{"compound": "Ag1 Cr1", "space_group": "P4/mmm, No. 123", "method": "r2SCAN meta-GGA", "cell volume V (2 atoms) [Å³]": 32.56}
{"compound": "Be1 Ni1 Si1", "space_group": "F4̄3m, No. 216", "method": "DFT (PBE)", "cell volume V (12 atoms) [Å³]": 144.2, "volume per atom [Å³]": 12.02}